Calculated properties

| Formula | Space group | Functional | dE_g/dP [meV/GPa] | Theoretical hydrostatic deformation potential of the gap (dE_g/dlnV) [eV] | Theoretical volume deformation potential of the minimum direct band gap [eV] | d ln M/d ln V | Bulk modulus (K) [GPa] |
|---|---|---|---|---|---|---|---|
| Ba2InMoO6 | I4/mmm, no. 139 | r²SCAN+U | -7.3 | 1.13 | 1.12 | 0.35 | 155 |
| BaCoTeO6 | C2, no. 5 | r²SCAN+U | -10.6 | 1.05 | 1.05 | 0.97 | 99.4 |